CsRbLiDyBr6 (Pmmm, #47) by PET-OMat-S (machine-learned potential) -> volume of the conventional unit cell (10 atoms) 353.3 Å³
Zn6TiO8 (Fm-3m, #225) by rigid-ion Morse (force field) -> conventional cell volume 593.2 Å³, number of atoms in the cell 60
Li2CuPO4 (Cmcm) by HSE06 hybrid DFT -> cell volume (32 atoms) 336.3 Å³
Zn6Ge5SiAs12 (I-4, #82) by r2SCAN meta-GGA -> unit cell volume 1073 Å³, number of formula units Z 2
Cu2AgVTe4 (P-42m, #111) by PET-OMAD-S (machine-learned potential) -> cell volume V (8 atoms) 213.1 Å³
BaCdPF (P4/nmm, #129) by DFT-LDA -> conventional cell volume (8 atoms) 166.6 Å³, volume per atom 20.83 Å³
Ti2InGa (P4/mmm, #123) by r2SCAN meta-GGA -> cell volume 68.74 Å³, number of formula units Z 1
clinoenstatite (MgSiO3) by r2SCAN+rVV10 -> unit-cell volume (Z = 8) 411.0 Å³, volume per atom 10.28 Å³
PbSi (I-4m2, #119) by PET-MAD-S 1.6 (machine-learned potential) -> volume of the conventional unit cell 97.99 Å³, number of formula units Z 2, volume per atom 24.50 Å³
tetragonal LiInO2 by SevenNet-l3i5 (machine-learned potential) -> unit-cell volume (16 atoms) 182.5 Å³
TlNaI2 (P4/mmm, #123) by DFT (PBEsol) -> unit cell volume 134.3 Å³, number of atoms in the cell 4
Al3VO6 (P-1) by r2SCAN+U -> unit-cell volume 178.8 Å³, number of atoms in the cell 20